First-principles data

Crystal & Symmetry & Functional & Result \\
\hline
LiSn2S4 & Fd-3m & r²SCAN+rVV10 & total spin moment per formula unit 0.00 μB \\
Li$_{9}$Ca$_{2}$AlNF$_{13}$ & No. 139 & r2SCAN & magnetic moment 0.00 μB/formula unit \\
NaLi3WO5 & P21 & r2SCAN & magnetic moment per formula unit 0.00 μB \\
monoclinic NaMnW2O8 & P2/c, #13 & r2SCAN & magnetic moment 0.00 μB/formula unit \\